DFT results

orthorhombic V6Cr5Ru (Immm, #71) by Meep, on r²SCAN => image contrast of the mask's dense lines 91.6 %, best focus (BF) difference between two pitches on the photomask 15.2 nm
rhombohedral Fe6CoGe (R-3m, #166) by Meep, on r²SCAN => image contrast of the mask's dense lines 96.5 %, best focus (BF) difference between two pitches on the photomask 7.0 nm
Mn2Rh (Cmcm) by Meep, on r²SCAN => image contrast of the mask's dense lines 93.2 %, best focus (BF) difference between two pitches on the photomask 13.9 nm